Computed values

Crystal & Space group & Theory & Result & measured \\
\hline
monoclinic Zr(Se$_2$O$_5$)(SeO$_4$) & Cc, no. 9 & r2SCAN meta-GGA & hole effective mass at 6° from the a* axis 3.1 m0; m*$_h$,b 10 m0; hole effective mass at 6 degrees from the crystallographic c direction 16 m0 & - \\
rhombohedral Sr$_3$In$_2$(SeO$_3$)$_6$ & R-3c, no. 167 & r2SCAN meta-GGA & ab-plane hole mass 42 m0; m$_h$* along c 28 m0 & - \\
monoclinic B$_4$TeO$_8$ & C2/c, no. 15 & r2SCAN meta-GGA & hole effective mass at 7° from the normal to the ab plane 1.1 m0; m*$_h$,b 5.9 m0; hole band mass in a direction inclined at 7° to [100] 7.9 m0 & - \\
tetragonal Cs$_2$CaMgP$_2$ & P-4m2, no. 115 & r²SCAN+rVV10 & ab-plane hole mass 2.4 m0; m$_h$* along c 5.0 m0 & - \\
monoclinic CsK$_3$Bi$_2$O$_5$ & Cm, no. 8 & r2SCAN meta-GGA & hole band mass in a direction inclined at 5° to [100] 1.7 m0; m*$_h$,b 5.8 m0; hole effective mass at 5° from the normal to the ab plane 14 m0 & - \\
BaWO4 & Cmcm & r2SCAN meta-GGA & m$_h$* (∥ a) 1.9 m0; m$_h$* along c 4.2 m0; m*$_h$,b 8.3 m0 & - \\
monoclinic PbCdMn$_2$Br$_8$ & P2/m, no. 10 & r²SCAN+U+rVV10 & effective hole mass m$_h$ parallel to [10−1] 0.81 m0; m*$_h$,b 1.4 m0; hole eff. mass (5° from [101]) 3.3 m0 & - \\
karrooite (magnesium dititanate) & Cmcm, no. 63 & r2SCAN meta-GGA & m$_h$* along c 1.0 m0; m$_h$* (∥ a) 3.8 m0; m*$_h$,b 5.9 m0 & - \\
LiCa2CuN2 & P42/mnm & r2SCAN meta-GGA & ab-plane hole mass 2.4 m0; m$_h$* along c 18 m0 & - \\
trigonal MgZn$_2$P$_2$ & P-3m1, no. 164 & r2SCAN meta-GGA & ab-plane hole mass 0.77 m0; m$_h$* along c 0.89 m0 & - \\
monoclinic indium metaphosphate (InP$_3$O$_9$) & Cc, no. 9 & r2SCAN meta-GGA & hole band mass in a direction inclined at 2° to [100] 4.9 m0; hole effective mass at 2° from the normal to the ab plane 17 m0; m*$_h$,b 18 m0 & - \\
La2CuO4 & Cmce & r2SCAN meta-GGA & m$_h$* along c 0.40 m0; m$_h$* (∥ a) 2.5 m0; m*$_h$,b 10 m0 & - \\
monoclinic AgH$_4$Te & C2/m, no. 12 & r²SCAN+rVV10 & m*$_h$,b 0.19 m0; m$_h$* (∥ a) 0.57 m0; hole effective mass perpendicular to the ab plane 8.5 m0 & - \\
monoclinic Sr$_2$Ag(BO$_3$)$_2$ & C2/m, no. 12 & r2SCAN meta-GGA & m*$_h$,b 0.35 m0; hole effective mass at 21° from the normal to the ab plane 21 m0 & - \\
Bi2Te3 & P-3m1 & r²SCAN+rVV10 & ab-plane hole mass 0.34 m0; m$_h$* along c 0.60 m0 & Bi2Te3 (R-3m): hole mass = 0.09 m_e (in the basal plane, cyclotron mass, B parallel to c), hole mass = 0.21 m_e (300 K) \\
orthorhombic Rb$_2$NiCo$_2$S$_4$ & Fmmm, no. 69 & r2SCAN meta-GGA & m$_h$* (∥ a) 5.9 m0; m*$_h$,b 25 m0 & - \\